{"compound": "AlAs₃In₂", "space_group": "Imm2, No. 44", "method": "DFT (LDA)", "cell volume V [Å³]": 306.5, "number of atoms in the cell": 12}
{"compound": "Zr4CuAg", "space_group": "P4/mmm", "method": "DFT-r2SCAN", "unit-cell volume (Z = 1) [Å³]": 121.8}
{"compound": "Co₇Fe₂Mn", "space_group": "P3m1, No. 156", "method": "DFT-PBE", "remark": "doubtful", "volume of the unit cell [Å³]": 109.4, "number of atoms in the cell": 10}
{"compound": "BaBr₃Rb", "space_group": "Pnma, No. 62", "method": "DFT-r2SCAN", "conventional cell volume (20 atoms) [Å³]": 776.2}